At the r²SCAN level, La$_4$Ru$_2$Ag$_5$ (space group P2/m) shows a DOS(E$_F$) of 0.52 per eV per atom.
According to r²SCAN, Sc$_2$IrGa$_3$ (space group P6$_3$/mmc) has a DOS(E$_F$) of 0.16 per eV per atom.
At the r²SCAN level, anti-Th3P4-type Yb$_4$As$_3$ shows a DOS(E$_F$) of 2.10 per eV per atom.
According to r²SCAN, La2Au3Sb (space group Fmmm) has a DOS(E$_F$) of 0.37 per eV per atom.
At the r²SCAN level, Sc3HfAl8 (space group R3m) shows a DOS(E$_F$) of 0.39 per eV per atom.
According to r²SCAN, VW$_2$Mo (space group Immm) has a DOS(E$_F$) of 0.43 per eV per atom.
At the r²SCAN level, MgAg$_4$Ga$_3$ (space group C2/m) shows a DOS(E$_F$) of 0.29 per eV per atom.
According to r²SCAN, Mo$_2$CoPt$_8$ (space group C2/m) has a DOS(E$_F$) of 0.84 per eV per atom.
At the r²SCAN level, Pd$_2$AuGa (space group Fmmm) shows a DOS(E$_F$) of 0.14 per eV per atom.
At the r²SCAN level, MnSc3Hf3N8 (space group R-3m) shows a DOS(E$_F$) of 0.11 per eV per atom.
According to r2SCAN+rVV10, GeSbS (space group C2/m) has a DOS(E$_F$) of 0.17 per eV per atom.
According to r²SCAN, Mn$_4$Zn$_5$ (space group I4/mmm) has a DOS(E$_F$) of 0.40 per eV per atom.
At the r²SCAN level, La$_5$InSn$_2$ (space group I4/mcm) shows a DOS(E$_F$) of 0.64 per eV per atom.
At the r²SCAN level, La$_3$Ir$_3$Ga$_8$ (space group Immm) shows a DOS(E$_F$) of 0.55 per eV per atom.
At the r²SCAN level, HfAgSi (space group P$\bar{6}$m2) shows a DOS(E$_F$) of 0.49 per eV per atom.
According to r²SCAN, SrNiRhGe2 (space group P4/nmm) has a DOS(E$_F$) of 0.41 per eV per atom.
At the r²SCAN level, La$_2$Mg$_3$Ni$_2$In (space group Cm) shows a DOS(E$_F$) of 0.43 per eV per atom.
At the r²SCAN level, CuZn (space group C2/m) shows a DOS(E$_F$) of 0.25 per eV per atom.
According to r²SCAN, TaRh5Zn4 (space group P4/mmm) has a DOS(E$_F$) of 0.39 per eV per atom.
At the r²SCAN level, Sr$_{11}$Mg$_2$Si$_{10}$ (space group C2/m) shows a DOS(E$_F$) of 0.14 per eV per atom.
At the r²SCAN level, YCoZn$_2$ (space group Cmcm) shows a DOS(E$_F$) of 0.46 per eV per atom.
At the r²SCAN level, La2ZrPt4Ga3 (space group P-4m2) shows a DOS(E$_F$) of 0.70 per eV per atom.
According to r²SCAN, ScIr2Ga2 (space group P4/mbm) has a DOS(E$_F$) of 0.40 per eV per atom.
At the r²SCAN level, V5Mn4Fe (space group P4/mmm) shows a DOS(E$_F$) of 0.60 per eV per atom.